DFT results

Compound, Symmetry, Case, Theory, Result
Ge2Mg3O8Zn, Cm, -, r²SCAN, highest zone-center phonon frequency of the computed cell 741.8 cm-1
Fe3GaSi2, P6/mmm, "biaxial ε_∥ = -0.8%, (0001) plane", PET-OMat-S (machine-learned potential), highest zone-center phonon frequency of the computed cell 460.0 cm-1; E_strained − E_unstrained 2.587 meV/atom; mean biaxial stress (tension positive) -3.900 GPa